| Formula | Space group | Functional | Result |
|---|---|---|---|
| CsYTe₂ | R3̄m | r²SCAN+rVV10 | bulk modulus 31 GPa |
| MnGa₂S₂Se₂ | P1 | r2SCAN | formation energy -0.9 eV per atom |